{"compound": "AsFe3Pt3Sb2", "space_group": "#174", "method": "PET-OMat-S (machine-learned potential)", "cell volume [Å³]": 161.2, "number of atoms in the cell": 9}
{"compound": "ordered Sr0.25Ca1.75Ni", "space_group": "#1", "method": "DFT (PBEsol)", "unit-cell volume [Å³]": 341.3, "number of atoms in the cell": 12}